Simulation summary

With r2SCAN, we obtain for tetragonal GdNi2As2 (space group No. 139) an absorption of a small sphere in water (400 to 700 nm) of 19 μm²/μm³ and an absorption of a small sphere in water (700 to 1350 nm) of 5.5 μm²/μm³. Calculations on orthorhombic C4H4AgF4N2NbO (space group No. 64) with HSE06 yield an electronic permittivity of 2.75, a refractive index of 1.66, a birefringence of 0.098, a reflectance below the gap of 0.061 and an electronic polarisability of 17.6 Å³ per formula unit. Calculations on In substituting for Si (In_Si) in orthorhombic Ba2Ga3Si (space group No. 69) (1-in-4 replacement) with r2SCAN+SOC yield a density of states within about 0.4 eV of the Fermi level of 0.454 states/eV per atom. Calculations on Si substituting for Ga (Si_Ga) in rhombohedral Zn3InGaO6 (space group No. 160) (growth conditions giving the lowest defect formation energy) with r2SCAN with HSE06 band edges yield a formation energy with Fermi level in mid gap of -0.30 eV.